Calculated properties

AuKCl2 (space group R-3m, #166)
functional: r2SCAN+rVV10
energy above the hull (EAH): 122 meV per atom
cohesive energy per atom: 3.06 eV atom⁻¹
D_calc: 3.57 g/cm³
formation energy E_f calculated with spin–orbit coupling (SOC): -1.205 eV atom⁻¹

HgTe (space group P3221)
functional: r2SCAN and r2SCAN+rVV10
remark: signs depend on the cell's orientation
electronic contribution to the Pockels coefficient r11: 0.81 pm/V
electronic contribution to the Pockels coefficient r41: 0.00 pm/V